DFT (r2SCAN) predicts that CrB-type YGe (-3.6% [100] uniaxial strain) has a distance from Ge to its farthest first-shell neighbor of 3.176 Å and an avg. transverse strain εT of 1.225 %. HISS gives monoclinic ZnTeO4 (space group P2/c) a frequency of the lowest Γ-point optical mode (negative values denote imaginary frequencies) of 111.6 cm-1. GW (G0W0@r2SCAN) gives tetragonal BeSnP2 (space group I-42d) a calculated bandgap energy of 1.82 eV. DFT (r2SCAN) predicts that Ta2Ge (space group I4/mcm) has an rms electron velocity at the Fermi level of 3.77 10⁵ m/s. DFT (PBEsol) predicts that Ti2ScN (space group P63/mmc) has a density of states within about 0.2 eV of the Fermi energy of 1.153 states/eV per atom. SOGGA predicts that orthorhombic HfNb4 (space group Fmmm) has a density of states within about 0.4 eV of the Fermi energy of 1.380 states/eV per atom. DFT (r2SCAN) predicts that Pt3Bi2Se2 (space group I213) has a formation energy per atom of -0.34 eV/atom. DFT (r2SCAN) predicts that tetragonal AgScCr2O8 (space group I-4m2) has a no of 2.370 and a refractive index nc (E ∥ c) of 2.471. DFT (r2SCAN) predicts that tetragonal Cu2GaBSe4 (space group I-4) (absolute temperature 600 K) has a phonon thermal conductivity in the a direction inside one 100 nm grain of 1.6 W/m-K, a κL along b in a single 100 nm grain of 1.6 W/m-K and an intragrain lattice thermal conductivity along c for a grain size of 100 nm of 1.6 W/m-K. optB88-vdW gives MgRuGa (space group Pmmm) a density of states within about 0.2 eV of the Fermi energy of 0.550 states/eV per atom, a mean Fermi speed of 4.771 10⁵ m/s, a G_Hill of 49.94 GPa, an E_Hill of 128.7 GPa, a VRH Poisson's ratio of 0.288 and a longitudinal sound velocity vl (polycrystalline) of 5.337 km s⁻¹. hybrid DFT (HSE06) predicts that CaHfNi2BiSb (space group P-4m2) has a calculated bandgap energy of 0.36 eV. hybrid DFT (HSE06) gives SrCa2BiN (space group P4/mmm) a calculated smallest direct band-gap energy Eg,dir of 0.83 eV, a calculated electronic band gap Eg with SOC included of 0.36 eV and a calculated SOC-corrected minimum direct gap of 0.36 eV. hybrid DFT (HSE06) predicts that the (O(N) + N(i)) complex in gallium nitride (GaN) has a net magnetic moment of the defect with charge 0 of 0 μB. r2SCAN + spin-orbit coupling gives conduction electrons in tetragonal MgZnSe2 (space group I-42d) a thermoelectric power (TEP) at 900 K with doping of 1e+18 per cubic centimetre of -420 μV K⁻¹, a thermoelectric power (TEP) at 900 K with doping of 1e+19 per cubic centimetre of -229 μV K⁻¹ and a thermoelectric power (TEP) at 900 K with doping of 1e+20 per cubic centimetre of -82 μV K⁻¹. r2SCAN with HSE06 band edges gives Be on Y's site in cubic Y2O3 (space group Ia-3) (site 8a at 0 0 0) an unpaired electron number in the q = +3 state of 0.00, an unpaired electron number in the q = +2 state of 1, an unpaired electron number in the q = +1 state of 0.00, an unpaired electron number in the q = 0 state of 1 and an unpaired electron number in the q = -1 state of 0.00. r2SCAN + spin-orbit coupling predicts that BaSi2O5 (space group Pnma) has a SOC-induced valence-band spin splitting of 0.00 meV, a valence-band spin-splitting coefficient α of 0.00 eV Å, a SOC-induced conduction-band spin splitting of 0.00 meV and a coefficient α of the linear-in-k spin splitting in the conduction band of 0.00 eV Å.